## orthorhombic Si<sub>2</sub>N<sub>2</sub>O(110) deposited on α-W(100)
r²SCAN+rVV10 results
remark: an idealized interface; this method failed its lab check
inverse areal capacitance of the interface with ions held fixed: -1.8 m²/F
ΔEOT (frozen ions): -0.6 Å